| Crystal | Space group | Case | Theory | Surface energy γ [J/m^2] |
|---|---|---|---|---|
| hexagonal AuTmSi | P-6m2 | (0001) face | DFT (r2SCAN) | 1.5 |